Calculated properties

Crystal  Symmetry  Case  Functional  Remark  Result
intermetallic Hf$_2$MoZn  P4/mmm  -  r²SCAN  -  ε′(633 nm) 4.1; Im(ε) at 633 nm 18
film of polar orthorhombic ZrO$_2$(210) on FeAs$_2$(010)  -  -  r2SCAN+rVV10  -  work of separation 0.96 J m⁻²; minimum distance across the interface d$_{min}$ 2.16 angstrom; interfacial dipole -0.25 eV
aluminum chromium fluoride AlCrF$_5$  Immm  -  r2SCAN+U and HSE06  -  frequency of the strongest IR mode 636 cm^-1; absolute infrared intensity of the most intense band 710 km/mol; total IR intensity 2347 km/mol; maximum polar-mode LO frequency ω$_{LO}$ 798 cm^-1
GeSiSe3  P-31m  -  r2SCAN+rVV10  without LO-TO splitting  highest-frequency Γ mode without LO–TO splitting 511 cm^-1
MnPtCu2  P4/mmm  -  r²SCAN  -  magnitude of the Cu quadrupole coupling constant 17.2 MHz; highest Cu NQR frequency 8.64 MHz
calcium gallium phosphide Ca$_3$Ga$_2$P$_4$  C2/c  temp. 600 K  r²SCAN  -  phonon frequency below which 50% of the heat is carried for a grain size of 100 nm 53 cm^-1; phonon frequency below which 90% of the heat is carried for a grain size of 100 nm 197 cm^-1
intermetallic LaIn$_7$  Fm-3m  -  r²SCAN  -  ε′(633 nm) -29; Im(ε) at 633 nm 22
YAgTeS  R-3m  -  r2SCAN+rVV10  -  E$_{hull}$ 28 meV per atom; E$_{coh}$ 4.64 eV atom⁻¹; mass density 5.83 g cm⁻³; ΔH$_f$ (incl. SOC) -1.359 eV atom⁻¹
barium vanadium oxide Ba$_{12}$V$_4$O$_{19}$  C2/m  -  r²SCAN  -  calculated E$_g$ 0.00 eV
intermetallic Ti$_3$Bi$_2$  R-3m  -  r²SCAN  -  log-log slope of magnetic moment versus volume 3.10; bulk modulus 78.9 GPa
potassium uranium molybdenum oxide K$_6$U$_2$Mo$_4$O$_{21}$  P-1  -  r²SCAN  -  first-neighbor distance r(Mo–O) 1.73 angstrom; first-neighbor distance r(U–O) 1.82 angstrom; first-neighbor distance r(K–O) 2.59 angstrom
TaS$_2$ contact to BiOCl monolayer  -  -  r2SCAN+rVV10  -  rigid work of separation 0.230 J m⁻²; interlayer distance 3.229 angstrom; contact work function 6.078 eV; vacuum-level shift ΔE$_{vac}$ upon sheet adsorption -0.054 eV
Cs2MnF5  P4/mmm  -  r²SCAN  not the ground state  magnetic moment per atom 0.50 μB/atom
Y2V2Si3O12  I-42d  -  r2SCAN+U+rVV10  the magnetic order is undecided  largest atom-resolved magnetic moment 1.52 Bohr magnetons; magnetic polarization J 0.00 T; energy gain of the FM state over the most stable alternative spin configuration 0.0 meV per magnetic atom
rubidium zinc phosphide RbZn$_4$P$_3$  P4/mmm  -  r2SCAN + spin-orbit coupling  -  valence-band spin-splitting energy 0.00 meV; spin-splitting coefficient α$_{VB}$ 0.00 eV Å; spin splitting of the conduction band 0.00 meV; conduction-band spin-splitting constant α 0.00 eV Å
InSb(100) on ZnSnSb$_2$(100), coincidence cell 3  -  -  HSE06  not checked against measurements  valence band offset (film relative to the substrate) -0.12 eV; conduction band offset (film relative to the substrate) -0.40 eV